Calculated properties

compound, symmetry, theory, remark, result
InRh2Ta2Sb, I-42d, HSE06 + SOC, -, undoped conductivity σ along lattice vector a divided by scattering time τ at 600 K 5.3e-05 ×10¹⁸ per Ω m s; undoped conductivity σ along lattice vector a divided by scattering time τ at 900 K 0.0054 ×10¹⁸ per Ω m s; c-axis electrical conductivity per relaxation time σ/τ of the undoped material at 600 K 2.5e-05 ×10¹⁸ per Ω m s; c-axis electrical conductivity per relaxation time σ/τ of the undoped material at 900 K 0.0028 ×10¹⁸ per Ω m s
GeS, P21/m, r2SCAN + SOC, "The undoped crystal's own electrons and holes change the coefficient by 10 μV/K or more up to 10¹⁹ per cm³ at 600 K and up to 10¹⁹ at 900 K, and the second set's often at heavier doping and lower temperature too. Those values hang on the gap, and on giving electrons and holes the same relaxation time. r2SCAN usually makes a gap too narrow. HSE06 gives these bands a gap of 0.47 eV", undoped electrical conductivity over relaxation time along the third principal axis at room temperature 0.0046 ×10¹⁸ per Ω m s; undoped electrical conductivity over relaxation time along the third principal axis at 600 K 0.11 ×10¹⁸ per Ω m s; undoped electrical conductivity over relaxation time along the third principal axis at 900 K 0.40 ×10¹⁸ per Ω m s
Ag2La2O2SeS, P4mm, r2SCAN + SOC, -, ratio of electrical conductivity to relaxation time at 900 K without doping 0.00017 ×10¹⁸ per Ω m s
Ge5As2Te8, P-3m1, HSE06 + SOC, -, ratio of electrical conductivity to relaxation time at room temperature without doping 0.13 ×10¹⁸ per Ω m s; ratio of electrical conductivity to relaxation time at 600 K without doping 1.1 ×10¹⁸ per Ω m s
AuAgO2, P21/c, r2SCAN + SOC, "The undoped crystal's own electrons and holes change the coefficient by 10 μV/K or more up to 10¹⁹ per cm³ at 900 K, and the second set's often at heavier doping and lower temperature too. Those values, of which some even have their sign reversed, hang on the gap, and on giving electrons and holes the same relaxation time. r2SCAN usually makes a gap too narrow. HSE06 gives these bands a gap of 1.85 eV", ratio of electrical conductivity to relaxation time at 600 K without doping 0.0030 ×10¹⁸ per Ω m s; ratio of electrical conductivity to relaxation time at 900 K without doping 0.084 ×10¹⁸ per Ω m s
In2Sr3O6, I4/mmm, r2SCAN + SOC, -, ratio of electrical conductivity to relaxation time at 900 K without doping 0.00084 ×10¹⁸ per Ω m s
AuAsS, Pca21, r2SCAN + SOC, "The undoped crystal's own electrons and holes change the coefficient by 10 μV/K or more up to 10¹⁸ per cm³ at 600 K and up to 10¹⁹ at 900 K, and the second set's often at heavier doping and lower temperature too. Those values hang on the gap, and on giving electrons and holes the same relaxation time. r2SCAN usually makes a gap too narrow. HSE06 gives these bands a gap of 0.84 eV", ratio of electrical conductivity to relaxation time at room temperature without doping 0.00012 ×10¹⁸ per Ω m s; ratio of electrical conductivity to relaxation time at 600 K without doping 0.052 ×10¹⁸ per Ω m s; ratio of electrical conductivity to relaxation time at 900 K without doping 0.50 ×10¹⁸ per Ω m s
InSr, Fdd2, r2SCAN + SOC, "The undoped crystal's own electrons and holes change the coefficient by 10 μV/K or more up to 10²⁰ per cm³ at 300 K, up to 10²¹ at 600 K and up to 10²¹ at 900 K, and the second set's often at heavier doping and lower temperature too. Those values, of which some even have their sign reversed, hang on the overlap, and on giving electrons and holes the same relaxation time. r2SCAN can close a real gap. HSE06 gives these bands no gap", undoped conductivity σ along lattice vector a divided by scattering time τ at room temperature 27 ×10¹⁸ per Ω m s; undoped conductivity σ along lattice vector a divided by scattering time τ at 600 K 33 ×10¹⁸ per Ω m s; undoped conductivity σ along lattice vector a divided by scattering time τ at 900 K 41 ×10¹⁸ per Ω m s; intrinsic b-axis conductivity per unit relaxation time (σ_b/τ) at room temperature 16 ×10¹⁸ per Ω m s; intrinsic b-axis conductivity per unit relaxation time (σ_b/τ) at T = 600 K 22 ×10¹⁸ per Ω m s; intrinsic b-axis conductivity per unit relaxation time (σ_b/τ) at T = 900 K 29 ×10¹⁸ per Ω m s